Crystal; Symmetry; Method; Remark; Result
KScNb2O6; P4/mmm; DFT (PBE); -; "unit cell volume 128.3 Å³; number of formula units Z 1"
TiPdSi2; P4/mmm; DFT-LDA; -; "unit cell volume (Z = 1) 54.32 Å³; volume per atom 13.58 Å³"
C15 TaCo2; -; PET-OMATPES (a learned potential that was trained on r2SCAN), at its own relaxed structure and not DFT's; -; "unit cell volume 298.3 Å³; number of formula units Z 8"
In4SnTe5; I4/mmm; PET-OMAD-S (machine-learned potential); -; unit cell volume (20 atoms) 588.5 Å³
hexagonal BN; -; vdW-DF2; -; unit cell volume (4 atoms) 38.12 Å³
Sn2O; P4/nmm; r2SCAN+rVV10; -; "unit cell volume 1673 Å³; number of atoms in the cell 78"
Cs3MgGa8; I-4m2; DFT (PBEsol); -; unit cell volume (24 atoms) 640.8 Å³
Cd8S7Se; P3m1; PET-MAD-S 1.6 (machine-learned potential); -; "unit cell volume 412.1 Å³; number of atoms in the cell 16"
AcPd2Si2; C2/c; r2SCAN meta-GGA; -; "unit cell volume 400.6 Å³; number of formula units Z 4"
Si3C2Ge; Imm2; rev-vdW-DF2; -; "unit cell volume 158.9 Å³; number of atoms in the cell 12; volume per atom 13.24 Å³"
SrPb2Te3; P-3m1; r2SCAN meta-GGA; -; "unit cell volume 216.0 Å³; number of formula units Z 1"
InGa3Al2Sb6; C222; PET-OMAD-S+D3(BJ) (machine-learned potential); -; unit cell volume (24 atoms) 687.3 Å³
Sn2SeS; Pm; r2SCAN+rVV10; -; "unit cell volume 102.1 Å³; number of formula units Z 1"
Ta2O3F3; Pm-3m; r2SCAN meta-GGA; -; unit cell volume (Z = 4) 494.4 Å³
InAl2N3; P6_3mc; DFT (PBEsol); -; "unit cell volume 144.7 Å³; number of atoms in the cell 12"
CdHgSe2; Pmn2_1; PBEsol+D3; doubtful: this method may have relaxed the cell to another structure than the given one; "unit cell volume 213.5 Å³; number of formula units Z 2"